Simulation summary

We ran r²SCAN+rVV10 on Ba2AuTe3 (Cmcm, #63) and found that its unit-cell volume (24 atoms) is 867.1 Å³. We ran optB86b-vdW on FeB-type manganese monoboride (Pnma, #62) and found that its unit-cell volume (Z = 4) is 66.08 Å³. When Bi2OCl3F (P-1, #2) is calculated with r2SCAN, the unit-cell volume (Z = 2) is 313.2 Å³. When PtAg (P-3m1, #164) is calculated with r²SCAN+SOC, the unit-cell volume (4 atoms) is 64.26 Å³ and the volume per atom is 16.06 Å³. We ran Tersoff (force field) on SiGe7 (P-43m, #215) and found that its unit-cell volume is 178.2 Å³, its number of atoms in the cell is 8 and its volume per atom is 22.28 Å³. We ran PET-MAD-S 1.6 (machine-learned potential) on TiNbAlC (P-3m1) and found that its unit-cell volume is 113.8 Å³, its number of formula units Z is 2 and its volume per atom is 14.23 Å³. When Zr9O (P-1, #2) is calculated with r2SCAN, the unit-cell volume (Z = 2) is 426.8 Å³. We ran PET-OMat-S (machine-learned potential) on NaAgPbSnCl6 (R3, #146) and found that its unit-cell volume (hexagonal axes) is 876.7 Å³, its number of formula units Z is 3 and its volume per atom is 29.22 Å³. We ran PBE on NaAgTe (P4/nmm, #129) and found that its unit-cell volume is 156.8 Å³ and its number of formula units Z is 2. We ran r²SCAN+U on BiMnO4 (I4_1/a, #88) and found that its unit-cell volume (Z = 4) is 300.7 Å³. We ran r2SCAN on ZrPd12Sn3 (P4/mmm, #123) and found that its unit-cell volume is 256.2 Å³ and its number of formula units Z is 1. When ZrAuZn2 (F-43m, #216) is calculated with LDA, the unit-cell volume (Z = 4) is 257.3 Å³ and the volume per atom is 16.08 Å³. When BaRuIrAs2 (I-4m2, #119) is calculated with r²SCAN+SOC, the unit-cell volume (10 atoms) is 215.7 Å³ and the volume per atom is 21.57 Å³. We ran SCAN+rVV10 on Ti3C2Si MAX phase and found that its unit-cell volume is 143.4 Å³, its number of atoms in the cell is 12 and its volume per atom is 11.95 Å³. When Zr6IrSn (Pm-3) is calculated with r2SCAN, the unit-cell volume is 167.5 Å³ and the number of atoms in the cell is 8. We ran r2SCAN on silver gallium ditelluride (P-4m2, #115) and found that its unit-cell volume (Z = 1) is 122.7 Å³. We ran r²SCAN+U on KGaV2O7 (P2_1/c, #14) and found that its unit-cell volume is 608.5 Å³ and its number of formula units Z is 4. When HfZr2CN2 (Imm2, #44) is calculated with TM, the unit-cell volume (12 atoms) is 145.5 Å³. We ran PET-OMat-S (machine-learned potential) on silver bismuth sulphide (I4_1/amd, #141) and found that its unit-cell volume is 364.5 Å³, its number of atoms in the cell is 16 and its volume per atom is 22.78 Å³. When MgScAu (P-62m, #189) is calculated with HSE06, the unit-cell volume is 182.4 Å³ and the number of formula units Z is 3. When caesium silver indium chloride double perovskite (Fm-3m, #225) is calculated with PBEsol, the unit-cell volume is 1119 Å³ and the number of atoms in the cell is 40. When tetragonal PdO (P42/mmc) is calculated with PET-OMAD-S (machine-learned potential), the unit-cell volume is 49.24 Å³, the number of formula units Z is 2 and the volume per atom is 12.31 Å³. When SrGaGeH (P3m1) is calculated with LDA, the unit-cell volume (4 atoms) is 71.21 Å³ and the volume per atom is 17.80 Å³. We ran r2SCAN on LiMg4Fe2H13 (P63/mmc) and found that its unit-cell volume is 312.0 Å³ and its number of formula units Z is 2.